DFT results

| Formula | Symmetry | Method | Frohlich mass (hole) [m_e] | Frohlich mass (electron) [m_e] |
|---|---|---|---|---|
| BeHg3Te4 | I-42m, #121 | r2SCAN meta-GGA | 0.29 | 0.045 |